Simulation summary

We ran r²SCAN on Ge2 La5 Si1 (space group I4/mcm) and found that its resistivity times mean free path along worst axis is 59.6 ×10⁻¹⁶ Ω m² and its spin polarisation of current is 16 %.